Calculated properties

crystal; functional; electron barrier [eV]; hole barrier [eV]
CaGe2/Si(111) contact; r²SCAN with HSE06 band edges; 0.20; 0.92